* ZnCu2SiTeSe3 [No. 8]: r2SCAN+SOC (remark: The undoped crystal's own electrons and holes change the coefficient by 10 μV/K or more up to 10¹⁸ per cm³ at 600 K and up to 10¹⁹ at 900 K, and the second set's often at heavier doping and lower temperature too. Those values, of which some even have their sign reversed, hang on the gap, and on giving electrons and holes the same relaxation time. r2SCAN usually makes a gap too narrow. HSE06 gives these bands a gap of 1.27 eV) S (undoped, 600 K) -341 μV/K, S (undoped, 900 K) -243 μV/K
* AlIn3Cu4Se8 [No. 1]: r2SCAN+SOC (remark: The undoped crystal's own electrons and holes change the coefficient by 10 μV/K or more up to 10¹⁹ per cm³ at 600 K and up to 10²⁰ at 900 K, and the second set's often at heavier doping and lower temperature too. Those values, of which some even have their sign reversed, hang on the gap, and on giving electrons and holes the same relaxation time. r2SCAN usually makes a gap too narrow. HSE06 gives these bands a gap of 1.01 eV) intrinsic S at room temperature along the principal axis with the smallest σ -423 μV/K, intrinsic S at T = 600 K along the principal axis with the smallest σ -196 μV/K, intrinsic S at T = 900 K along the principal axis with the smallest σ -136 μV/K